First-principles data

At the r2SCAN meta-GGA level, P5ScZr4 (space group I4/mmm) shows an atomic volume of 18.5 Å³ per atom.
According to mBEEF, wurtzite BeSe (+3% biaxial strain in the (11-20) plane) has an atomic volume of 17.9 Å³ per atom.